DFT results

In2GaAlO6 in P-6m2 (+2.4% biaxial strain in the (0001) plane, other dimensions held) was studied in PBEsol, where its elastic strain energy equals 16.06 meV/atom and its half-trace of the in-plane stress tensor (compression negative) equals 9.329 GPa.